First-principles data

1. Ag9 Au2 Sb1 (P4/mmm): r2SCAN meta-GGA average volume of silver atoms by Bader partitioning 17.0 Å³, average volume of gold atoms by Bader partitioning 20.1 Å³, average volume of antimony atoms by Bader partitioning 22.6 Å³
2. teschemacherite (NH4HCO3): r2SCAN+rVV10 ΔH_f -1.0 eV/atom [experiment: formation enthalpy = -852.3 kJ/mol (298 K)]
3. ZrTiAl (Cmcm): r2SCAN meta-GGA Ti NQCC (absolute value) 10.5 MHz, highest ν_NQR(Ti) 2.21 MHz, electric field gradient V_zz at Al 2.22 ×10²¹ V/m², aluminum electric field gradient (EFG) asymmetry parameter 0.43, Al NQCC (absolute value) 7.87 MHz, highest ν_NQR(Al) 2.28 MHz
4. Ba2 Ir3 (Cmce): r2SCAN meta-GGA average Bader charge of Ba 1.20 e, average Bader charge of Ir -0.80 e